Q: What does DFT (r2SCAN) give for CaLaGa₃O₇ (#35)?
A: The max. electronic part of the linear EO coefficient r is 0.11 pm/V.